CaCuSn2 (space group Cmcm); r²SCAN; avg. Bader vol. (Ca) 15.6 Å^3; avg. Bader vol. (Cu) 18.6 Å^3; avg. Bader vol. (Sn) 30.9 Å^3
HoRuGa3 (space group Pm-3m); r²SCAN; phonon energy ħω below which 50% of the resistivity ρ(77 K) arises 12 meV
YScS4 (space group P-1); r²SCAN; average distance from Sc to its 7 nearest neighbors 2.686 Å
ordered Ta0.5Nb0.5N (space group P63mc); r²SCAN; net magnetization 0.0 Bohr magnetons per atom
cubic sodium selenoantimonate (space group I-43m); r²SCAN and r²SCAN+rVV10; electronic contribution to the dielectric constant 5.45; ε_0 − ε_∞ 7.52; refractive index 2.33; birefringence Δn 0.000; normal-incidence reflectance below the band gap 0.160; α_e 29.2 Å³ per formula unit
LaRh2SnGe (space group P4/nmm), (001) surface, ending in half a plane of La over Ge; r²SCAN; E_vac − E_F 2.5 eV
amorphous Ti80Nb12Pb8 oxide; r²SCAN+rVV10 (remark: a learned potential made the glass); specific heat capacity in the harmonic approximation at 500 K 0.672 J/g·K; specific heat capacity in the harmonic approximation at 600 K 0.697 J/g·K
CoNi15Ge4 (space group P4/mmm); r²SCAN; V/N 11 Å3/atom
RuAsTe (space group P21/c), at a temperature of 600 K; r²SCAN; median mean free path of heat-carrying phonons 39 nm; median heat-carrier speed 2.8 km s⁻¹; τ_median of heat-conducting phonons 14 ps
K2Ni2Se5 (space group C2/c); r²SCAN+rVV10; nearest-neighbour bond length d(Ni–Se) 2.30 Å; nearest-neighbour bond length d(K–Se) 3.24 Å
LaMg4Ag (space group P-62m); r²SCAN; avg. Bader vol. (La) 28.5 Å^3; avg. Bader vol. (Mg) 18.3 Å^3; avg. Bader vol. (Ag) 45.1 Å^3
LiPbYCl6 (space group P-31c); r²SCAN+rVV10 shifted to the HSE06 gap; static refractive index n(0) 1.87; electronic contribution to the dielectric constant 3.50; index of refraction n for 589 nm light 1.92; optical anisotropy Δn in the long-wavelength limit 0.007; optical anisotropy Δn (589 nm) 0.006; Abbe coefficient 27
LuMn2 (space group Cmcm); r²SCAN; electronic DOS at the Fermi energy 0.72 per eV per atom
Pt2Ni2CuRu3 (space group Fmmm), -2% equibiaxial strain in (001); PET-MAD-S 1.6 (machine-learned potential); lowest zone-center optical phonon frequency (negative if imaginary) -39.35 cm^-1
Sr2Mn(BO3)2 (space group C2/m), at 600 K; r²SCAN+U; third- to second-order force ratio F_3/F_2 in percent at classical thermal displacements 20; percent of heat-carrying phonon scattering due to four-phonon processes 18; coherences' conductivity κ_C as a percentage of total lattice thermal conductivity 29
Ba2CoAuN(001) surface (space group P4/mmm), terminated by Ba2N over CoAu; r²SCAN; E_vac − E_F 2.4 eV
NiGe2 (space group Cmce), at 300 K; r²SCAN; median mean free path of heat-carrying phonons 19 nm; median heat-carrier speed 2.5 km s⁻¹; τ_median of heat-conducting phonons 5.5 ps
NaBeAs (space group P63/mmc); r²SCAN; ε(0) 11
ordered Ba3Mg0.5Hg0.5 (space group I4/mmm); r²SCAN+SOC; V/N 52 Å3/atom
Ca3MoO6 (space group R3); r²SCAN+U; net magnetization 0.0 Bohr magnetons per atom
NbRu(101) (P4/mmm)/AgInTe2(110) (I-42d); r²SCAN+rVV10; shortest film–substrate distance 2.63 Å; interfacial dipole 0.00 eV
Nb3Zn (space group Pm-3m), on the lattice of Zr3Zn; r²SCAN; lowest zone-center optical phonon frequency (negative if imaginary) 123.3 cm^-1
SrTiO3, Li migration by the interstitial mechanism, tetragonal, charge +1; CCSD(T) embedded in RPA+ (remark: this method missed its lab check); three-dimensional diffusion barrier 0.80 eV
Ti3Si (space group Pm-3n), with the lattice vectors of V3Si; PBEsol; mean nearest-neighbour distance 2.393 Å; mean bond length between the Ti site and its 14 nearest neighbours 2.702 Å